First-principles data

CsZnPuCl₆ (P312, No. 149) by r2SCAN+U → average volume of cesium atoms by Bader partitioning 39.7 Å3, average volume of zinc atoms by Bader partitioning 10.5 Å3, average volume of plutonium atoms by Bader partitioning 20.7 Å3, average volume of chlorine atoms by Bader partitioning 33.5 Å3
MgY₂Ag (I4̄m2, No. 119) by PET-OMAD-S (machine-learned potential) → polycrystalline shear wave velocity 2.034 km/s, elastic-constant Debye temperature T_D 232.7 K
ullmannite-type BiIrSe by HSE06 + SOC → Seebeck coefficient at zero doping and 600 K with 1/τ(E) ∝ DOS(E) 121 μV K⁻¹, Seebeck coefficient at zero doping and 900 K with 1/τ(E) ∝ DOS(E) 151 μV K⁻¹
YAsOSe₂ (P4/nmm, No. 129) by r2SCAN+rVV10 → exfoliation energy (E_exf) 30.1 meV Å⁻², exfoliation energy 44 meV per atom, single-layer ionization energy (IE) 5.34 eV, electron affinity of the monolayer 5.27 eV, layer thickness between outermost atomic planes 11.01 angstrom
BaPd₃Zn₉ (C2/m, No. 12) by r²SCAN → reflectance (λ = 450 nm) 56 %, reflectance (λ = 550 nm) 64 %, reflectance (λ = 633 nm) 68 %, reflectance (λ = 650 nm) 69 %
MgFeIrO₆ (P3̄1c, No. 163), 300 K by r2SCAN+U (remark: metallic, and in good metals electrons carry most of the heat; the lattice part leaves out scattering by electrons, so may be too high) → intragranular κ_lat along the a axis (grain size 100 nm) 3.9 W m⁻¹ K⁻¹, lattice thermal conductivity κ_L of an individual 100 nm crystallite along the b axis 3.9 W m⁻¹ K⁻¹, intragrain lattice thermal conductivity along c for a grain size of 100 nm 3.6 W m⁻¹ K⁻¹
Ag2ScGaS4 (I-4), at 300 K by r²SCAN → κ_lat (a axis) 0.67 W m⁻¹ K⁻¹, κ_L along b 0.67 W m⁻¹ K⁻¹, LTC along the c-axis 0.57 W m⁻¹ K⁻¹
SrLaNiRuO₆ (Pc, No. 7) by r2SCAN+U → zz component of the Ru electric-field-gradient tensor in its principal axis system -0.69 ×10²¹ V/m², EFG asymmetry (Ru) 1, Ru NQCC (absolute value) 7.73 MHz, maximum ruthenium nuclear quadrupole resonance (NQR) frequency 2.04 MHz
ordered Ga₀.₇₅Al₀.₂₅P (I4̄2m, No. 121), P-site vacancy (V_P), in the growth limit that most favours this defect by r2SCAN with HSE06 band edges (remark: further charges may be stable) → formation energy at the VBM for charge state -3 8.66 eV
ordered Sc₇Hf₀.₅Zr₀.₅ (Amm2, No. 38) by r²SCAN → plasma frequency 2.12 eV, rms electron group velocity at E_F 2.24 ×10⁵ m/s, figure of merit ρ_0λ 26.8 ×10⁻¹⁶ Ω m², minimum plasma frequency 1.98 eV, max. plasma freq. 2.23 eV, ρλ product along the best axis 24.6 ×10⁻¹⁶ Ω m²
CrGa₂O₄ (P3̄m1, No. 164) by rVV10 (remark: without LO-TO splitting) → maximum zone-center phonon frequency (no LO-TO splitting) 542 1/cm
Sn(110) [I4₁/amd] deposited on Li₃TaO₄(010) [C2/c] by r2SCAN+rVV10 (remark: this method failed a lab check: work of separation) → separation work 0.34 J/m^2
La₃NiZn (C2/m, No. 12) by r²SCAN → compression modulus 45 GPa
Sr₃CaSb₂ (Ibam, No. 72) by r2SCAN+rVV10 → magnitude of m_s(Ca) with SOC 0.26 μ_B, total spin moment (SOC included) 1.99 μB per formula unit
Y₂SiCrO₈ (I4̄, No. 82), at 2 gigapascals by r²SCAN → volume change -1.182 %
Cu2CoO4 (Fd-3m) by r2SCAN+U → L* (CIELAB colour) 72, color coordinate a* -1, colour coordinate b* 1, CIELAB chroma C* 2
MgCuInTe3 (Cm) by PET-OMat-S+D3(BJ) (machine-learned potential) → volume per atom 30.8 Å3/atom
DyMoB₄ (Pbam, No. 55), 300 K by r²SCAN → frequency ω at which the normalized cumulative κ_L of 100 nm grains reaches 50% 109 1/cm, frequency ω at which the normalized cumulative κ_L of 100 nm grains reaches 90% 397 1/cm
Sr₂HgO₂I₂ (C2/m, No. 12) by r2SCAN+rVV10 → CBM effective mass 0.45 mₑ
ordered Ba₁.₅Sr₀.₅Si (Pmc2₁, No. 26) by r²SCAN → avg. on-site spring constant k of Ba 51 N/m, avg. on-site spring constant k of Sr 37 N/m, avg. on-site spring constant k of Si 53 N/m
LiTlY₂S₄ (Cmcm, No. 63) by HSE06 → theoretical smallest direct band-gap energy E_g,dir 2.65 eV, bandgap calculated with spin–orbit coupling (SOC) 2.31 eV, theoretical min. direct gap (incl. SOC) 2.63 eV
PoHgSe₂ (C2/m, No. 12) by PET-MAD-S 1.6+D3(BJ) (machine-learned potential) → formation enthalpy -0.16 eV/atom
ferroelectric LiNbO₃, Li-on-Nb antisite defect (Li_Nb) by r2SCAN with HSE06 band edges → (+/0) CTL above the VBM 1.82 eV, (+/0) CTL below the CBM 3.21 eV, (0/4-) CTL above the VBM 2.11 eV, (0/4-) CTL below the CBM 2.93 eV
YMoC₂ (Pnma, No. 62) by r²SCAN → shear modulus G 112 GPa, elastic modulus 284 GPa
Y₃O₄At (P4/mmm, No. 123), at the lattice parameters of La₃O₄At by LC-ωPBE → theoretical band gap E_g 7.45 eV
(Mg₀.₆₁₉Mn₀.₃₈₁)₂Si (Fm3̄m, No. 225), random substitutional alloy by r²SCAN → mixing energy 49.5 meV per atom, interaction parameter Ω 0.315 eV per shared site, volumetric mass density 2.83 g/cm3, departure of the cell volume from Vegard's law (positive if larger) 1.2 %
ScSe₂ (C2/m, No. 12), 600 K by r²SCAN → frequency below which phonons contribute 50% of κ_L 53 1/cm, frequency below which phonons contribute 90% of κ_L 125 1/cm
BaCa₂BiAs (P4mm, No. 99) by r2SCAN+rVV10 → Ca NQCC (absolute value) 4.85 MHz, maximum calcium nuclear quadrupole resonance (NQR) frequency 1.03 MHz, zz component of the Bi electric-field-gradient tensor in its principal axis system 3.00 ×10²¹ V/m², EFG asymmetry (Bi) 0.00, Bi NQCC (absolute value) 30.6 MHz, maximum bismuth nuclear quadrupole resonance (NQR) frequency 5.10 MHz
ordered Mg₀.₅Cd₀.₅S (Pna2₁, No. 33) by r2SCAN shifted to the HSE06 gap → zero-frequency electronic refractive index 2.11, optical permittivity ε_opt 4.47, optical constant n at 589 nm 2.20, long-wavelength birefringence 0.013, birefringence (λ = 589 nm) 0.017, ν_d 17
PtRh₅Se₈ (F4̄3m, No. 216) by r²SCAN (remark: elastically unstable) → volumetric mass density 8.06 g/cm3
Cr(111) [Im3̄m] deposited on CdSe(101̄0) [P6₃mc] by r2SCAN+rVV10 → minimum interfacial distance 2.42 angstrom, interface dipole Δ -1.19 eV
InGeTaO₆ (P3̄1c, No. 163), n-type conduction by HSE06 + SOC → S (300 K, doping 1e+18 cm⁻³) -377 μV K⁻¹, S (300 K, doping 1e+19 cm⁻³) -189 μV K⁻¹, S (300 K, doping 1e+20 cm⁻³) -60 μV K⁻¹, S (300 K, doping 1e+21 cm⁻³) -50 μV K⁻¹